DFT results

a dielectric-dependent hybrid + SOC predicts that a SrSn₀.₂₅Ti₀.₇₅O₃/YScO₃ heterostructure on SrTiO₃(001) has a hole barrier from the first layer into the second of 0.0215 eV, a calculated first layer's gap of 3.81 eV and a calculated second layer's gap of 6.84 eV. r2SCAN + SOC predicts that RbNa₂CuS₂ (I4/mmm, #139) has a valence spin splitting of 0.00 meV, a valence spin splitting coefficient α of 0.00 eV Å, a conduction spin splitting of 0.00 meV and a conduction spin splitting coefficient α of 0.00 eV Å. r2SCAN+rVV10 predicts that C5FeS5 (C2/c) (at 2 GPa) (remark: doubtful: two programs disagree under rVV10) has a mean electron effective mass of 3.69 electron masses. r2SCAN+rVV10 gives Sr2LaInSe5 (Cmc21) a mean Bader basin volume (Sr) of 19.9 Å³, a mean Bader basin volume (La) of 21.7 Å³, a mean Bader basin volume (In) of 19.5 Å³ and a mean Bader basin volume (Se) of 35.2 Å³. MS2 predicts that MgAgAs-type TiPtGe ((110)-plane biaxial strain: +2.4%) has a volume of 18 Å³ per atom. r²SCAN gives LaY₂Rh (Pnma, #62) a plasma frequency of 1.77 eV, a rms Fermi velocity of 2.01 ×10⁵ m/s, a resistivity times mean free path of 33.4 ×10⁻¹⁶ Ω m², a lowest plasma frequency of 1.62 eV, a highest plasma frequency of 2.00 eV and a resistivity times mean free path along best axis of 26.7 ×10⁻¹⁶ Ω m². TASK predicts that Cu₂CdSiSe₄ (I-42m, #121) has a mean electron effective mass of 0.16 electron masses. r²SCAN predicts that CsBiZnF6 (P-31c) has a formation energy of -2.7 eV per atom.